formula  space group  method  result
orthorhombic Mo6NbTa5  Immm, no. 71  PET-OMat-S (machine-learned potential)  unit cell volume 404.7 Å³; number of atoms in the cell 24
rhombohedral Ge4TeSe3  R3m, no. 160  DFT-PBE  cell volume (hexagonal axes) 601.9 Å³; number of formula units Z 3
monoclinic Nb4Sr13O23  C2, no. 5  DFT (r2SCAN)  unit cell volume 1235 Å³; number of formula units Z 2
Rb4Na2Li2SrCa7I24  P1  r²SCAN+rVV10  unit cell volume (40 atoms) 1716 Å³; volume per atom 42.91 Å³
tetragonal Fe2TiNa4As4  I-42m, no. 121  r²SCAN+rVV10  cell volume V (Z = 2) 460.2 Å³; volume per atom 20.92 Å³
monoclinic Cu3TlS2  C2/m, no. 12  DFT (r2SCAN)  unit cell volume (Z = 4) 431.0 Å³
ZrNbMo4S12  Cm  GFN1-xTB (tight binding)  unit cell volume 641.0 Å³; number of formula units Z 2
Pt  R-3m  SCAN  volume of the conventional unit cell (hexagonal axes, 9 atoms) 133.9 Å³
tetragonal GaCoRuZr  P-42m, no. 111  DFT-PBEsol  unit cell volume (16 atoms) 228.0 Å³; volume per atom 14.25 Å³
NiAuTe  F-43m  MACE-MPA-0 (machine-learned potential)  conventional cell volume 232.5 Å³; number of atoms in the cell 12
trigonal Ga2SeS  P3m1, no. 156  DFT (LDA)  unit cell volume 176.9 Å³; number of formula units Z 2
monoclinic V2NaO4  C2/c, no. 15  r²SCAN+U  cell volume 332.6 Å³; number of formula units Z 4
rhombohedral MoLaN3  R3c, no. 161  hybrid DFT (HSE06)  conventional cell volume (hexagonal axes, 30 atoms) 388.2 Å³
trigonal MgGeSe2  P3m1, no. 156  PET-MAD-S 1.6 (machine-learned potential)  unit cell volume (4 atoms) 105.5 Å³
monoclinic ScAgSe2  P2_1/m, no. 11  DFT (r2SCAN)  conventional cell volume (8 atoms) 209.6 Å³; volume per atom 26.20 Å³
Y4Hf3ZrP4  C2/m  HISS  unit cell volume 495.9 Å³; number of formula units Z 2
orthorhombic In5As3SO2  Pmm2, no. 25  N12  unit-cell volume 286.8 Å³; number of atoms in the cell 11; volume per atom 26.07 Å³
LaInSe2  P21/m  DFT-PBEsol  unit cell volume 206.6 Å³; number of formula units Z 2
BaAg2InSn  Imm2  DFT (r2SCAN)  cell volume 271.8 Å³; number of atoms in the cell 10
Al2ReN4  Fd-3m  DFT (r2SCAN)  volume of the unit cell 561.1 Å³; number of atoms in the cell 56
La2TiS5  Pnma  DFT (r2SCAN)  cell volume (Z = 4) 677.4 Å³
hexagonal AlGaN2  P-6m2, no. 187  DFT-PBE  unit-cell volume 43.62 Å³; number of formula units Z 1; volume per atom 10.91 Å³
LiNbN2  R-3m  SCAN  unit cell volume (hexagonal axes, 12 atoms) 124.2 Å³
trigonal AlInAs2  P3m1, no. 156  LAK  unit cell volume 106.4 Å³; number of formula units Z 1